As$_{2}$P [C2/m, No. 12] was studied in r2SCAN+rVV10, where its elastic modulus c$_{11}$ equals 29.6 GPa, its elastic modulus c$_{12}$ equals 7.1 GPa, its elastic modulus c$_{13}$ equals 5.9 GPa, its elastic modulus c$_{22}$ equals 136 GPa, its elastic modulus c$_{23}$ equals 23.9 GPa and its elastic modulus c$_{33}$ equals 34.6 GPa.
C$_{14}$H$_{12}$N$_{2}$O$_{6}$Zn [C2/c, No. 15] was studied in r2SCAN+rVV10, where its elastic modulus c$_{11}$ equals 40.4 GPa, its elastic modulus c$_{12}$ equals 34.2 GPa, its elastic modulus c$_{13}$ equals 11.3 GPa, its elastic modulus c$_{22}$ equals 49.5 GPa, its elastic modulus c$_{23}$ equals 19.0 GPa and its elastic modulus c$_{33}$ equals 53.9 GPa.